Simulation summary

| Crystal | Symmetry | Case | Theory | Remark | Result |
|---|---|---|---|---|---|
| L12 TiPd3 | Pm-3m | +2.4% equibiaxial strain in (111), other strain components zero | HSE | without LO-TO splitting | ω_max(Γ) 203 cm⁻¹ |
| TlHCl4 | C2/c | - | r2SCAN+rVV10 | - | energy above the ground-state hull 54 meV/atom; cohesive energy (E_coh) 2.44 eV per atom; mass per unit volume 3.44 g/cc; spin-orbit-corrected formation energy per atom -0.767 eV per atom |
| CuInBi | P63mc | on the lattice of AuInBi | r²SCAN | - | lowest zone-centre optic mode frequency (negative when imaginary) 14.37 cm⁻¹ |
| C9H9NNaO7PS | P-1 | - | r2SCAN+rVV10 | - | first-neighbor distance r(P–O) 1.51 Å; first-neighbor distance r(C–S) 1.74 Å; first-neighbor distance r(Na–O) 2.21 Å |
| Cu2HfSeS2 | C2/m | - | r²SCAN | - | occupied S 3p band center relative to the valence band maximum -3.78 eV |
| FrKAu4P2 | I-4m2 | neutral P interstitial, 32-atom cell, from the pure elements | r²SCAN | - | E_form 1.98 eV |
| C-type Sc2O3 | - | Al dopant on a Sc site (Al_{Sc}) | r²SCAN | - | (+1/0) donor level above the valence band -0.14 eV; acceptor ionization energy (0/−1) 4.69 eV |
| intermetallic Hf3Pt12Cu | P4/mmm | - | r²SCAN | - | ε″ (interband, 0.5 eV) 49; ε″ (interband, 0.75 eV) 31; ε″ (interband, 1 eV) 26; ε″ (interband, 1.25 eV) 26; ε″ (interband, 1.5 eV) 25; ε″ (interband, 2 eV) 36 |